First-principles data

| compound | symmetry | system | observed | functional | remark | result |
|---|---|---|---|---|---|---|
| Ag2ZnSiS4 | Pc | - | - | r²SCAN | - | vibrational free energy (50 K) 39 meV/atom; vibrational free energy (100 K) 34 meV/atom; vibrational free energy (200 K) 14 meV/atom; vibrational free energy (298 K) -15 meV/atom; vibrational free energy (600 K) -146 meV/atom; vibrational free energy (1000 K) -378 meV/atom |
| SmAg4Cd | F-43m | - | - | r²SCAN | - | energy of formation -0.23 eV per atom |
| amorphous Ge0.9Sc0.1O1.42N0.35 gate dielectric on 4H-SiC | - | - | - | r²SCAN | a learned potential made the glass | insulator density 3.925 g/cm³; insulator's optical permittivity 3.097 |
| Y3RuZn2 | P4/mmm | - | - | r²SCAN | - | shear modulus 38.7 GPa; Young's modulus 99.6 GPa; Poisson ratio 0.29; density 6.38 g/cm³; hydrostatic bulk modulus 76.9 GPa; universal anisotropy index 0.14 |
| Sc12Ni6Cu | Im-3 | - | - | r²SCAN | - | plasma frequency 1.40 eV; rms Fermi velocity 1.20 ×10⁵ m/s; resistivity times mean free path 33.1 ×10⁻¹⁶ Ω m²; spin polarisation of current -34 % |
| TiV2Cr | P4/mmm | - | - | r²SCAN | - | net moment 0.42 μB per atom |
| WC-type TaAs | - | - | - | r²SCAN | - | density 12.23 g/cm³; energy above competing phases -54 meV/atom; states at Fermi level 0.14 per eV per atom |
| Cd3Ga3SbSi2O14 | P321 | - | - | PBEsol | - | density 5.70 g/cm³; energy above competing phases 20 meV/atom |
| CaMg4Au5 | P4/mmm | - | - | r²SCAN | - | unscreened plasma energy of free electrons 7.43 eV; least unscreened plasma energy over polarisations 5.86 eV; lowest plasmon 8.58 eV; plasmonic quality −ε1/ε2 at 633 nm 1.3; sunlight absorbed by an opaque piece 18 %; daylight through a 10 nm film 26 % |
| NdZnAsO(101) slab | P4/nmm | - | - | r²SCAN | - | surface energy 0.92 J/m² |
| ZnTaNbO6 | P2_12_12 | at 300 kelvin | - | r²SCAN | - | frequency below which heat is carried (50%) 59 cm-1; frequency below which heat is carried (90%) 195 cm-1 |
| K3U2PuS6 | C2/m | - | - | r2SCAN+rVV10 | - | sizes of spin moments (with spin-orbit coupling, U) 2.35 μB; sizes of spin moments (with spin-orbit coupling, Pu) 4.72 μB; net spin moment (with spin-orbit coupling) 10.63 μB per formula unit |
| YIrGa6 | P4/mmm | - | - | r²SCAN | - | width of hyperbolic range 0.00 eV; mean interband ε2 from 800 to 2500 nm 38 |
| Ru4CuAl3 | P4/mmm | - | - | mBEEF | - | energy of formation -0.48 eV per atom |
| Sr2Pt2GaGe | P4mm | - | - | optB88-vdW | - | energy of formation -0.71 eV per atom |
| W3Mo2Ru | P4/mmm | - | - | MS0 | - | density of states within about 0.2 eV of the Fermi level 0.857 states/eV per atom |
| Sr2MgPt7P3 | I-4m2 | - | - | r²SCAN | - | interband ε2 (0.5 eV) 41; interband ε2 (0.75 eV) 42; interband ε2 (1 eV) 48; interband ε2 (1.25 eV) 41; interband ε2 (1.5 eV) 35; interband ε2 (2 eV) 17 |
| Sr2TeSeV4O16 | C2/m | +1.5% strain applied along the [100] axis | - | r²SCAN | doubtful | hole mass (harmonic mean over directions) 2.769 m_e |
| BaSr(CO3)2 | C2/c | - | - | r²SCAN | - | mean Bader basin volume (Ba) 24.3 Å³; mean Bader basin volume (Sr) 16.8 Å³; mean Bader basin volume (C) 3.4 Å³; mean Bader basin volume (O) 16.2 Å³ |
| A15 Ti3Ir | Pm-3n | (100) surface | - | PBEsol | - | surface energy 2.34 J/m² |
| RuPd5 | P-62m | - | - | N12 | - | energy of formation 0.15 eV per atom |
| glaserite-type Na2BaMg(PO4)2 | P-3m1 | - | - | r²SCAN | - | bulk modulus 90 GPa |
| AgSbS2 | P2/c | - | AgSbS2 (phase not stated): formation enthalpy = -103 kJ/mol (298 K, EMF) | r²SCAN | - | energy of formation -0.23 eV per atom |
| GaSe2 | P-1 | - | - | r2SCAN+rVV10 | - | bulk modulus 26 GPa |
| La4PSe3 | I4/mmm | - | - | r2SCAN+rVV10 | - | colour CIELAB (L*) 46; colour CIELAB (a*) -12; colour CIELAB (b*) -9; colour CIELAB (C*) 15 |
| MgZn3Se4 | P-43m | zinc-on-selenium antisite defect (Zn_Se) | - | r2SCAN with HSE06 band edges | - | zero phonon line (hole capture at charge +1) 1.45 eV; relaxation energy (hole capture at charge +1) 0.59 eV; mean phonon energy (hole capture at charge +1) 18 meV; lower bound on the Huang Rhys factor (hole capture at charge +1) 32.7; classical barrier to nonradiative capture (hole capture at charge +1) 0.31 eV; emission peak if radiative (hole capture at charge +1) 0.86 eV |
| Cd4Al6MoO16 | I-43m | aluminum-on-cadmium antisite defect (Al_Cd) | - | HSE06 | - | transition level above valence band (+1/0) 4.59 eV; transition level below conduction band (+1/0) 0.16 eV |
| Ag2In2Se3S | Pm | +1% uniaxial strain along [010] | - | PET-OMat-S (machine-learned potential) | - | lowest optical phonon at the zone centre (negative if imaginary) 21.07 cm⁻¹ |
| RbSnSeS2 | P-1 | - | - | r2SCAN+rVV10 | - | electron density of states mass 0.75 m_e; effective density of conduction states at 300 K 1.6e+19 per cm³; distance to the next conduction band 0.98 eV; hole mass 1.7 m_e; hole density of states mass 2.2 m_e; effective density of valence states at 300 K 8.4e+19 per cm³ |
| AuAsOS | P2_1 | sulfur-on-arsenic antisite defect (S_As), on the 2a site, fractional coordinates 0.03, 0.75, 0.59 | - | r2SCAN with HSE06 band edges | - | unpaired electrons (charge +1) 0.00; unpaired electrons (charge 0) 1; unpaired electrons (charge -1) 0.00 |
| Pt2CuAl | P4/mmm | manganese dopant on a platinum site (Mn_Pt), 1/16 substitution | - | r2SCAN+rVV10 | - | density of states within about 0.4 eV of the Fermi level 0.235 states/eV per atom; spin polarisation near the Fermi level -18.10 %; net spin moment of the cell 4.237 μB; largest spin moment on one atom 3.956 μB |
| cubic C(110) covered by W5Si3(110) | - | - | - | r2SCAN+rVV10 | - | shortest distance across 1.84 Å |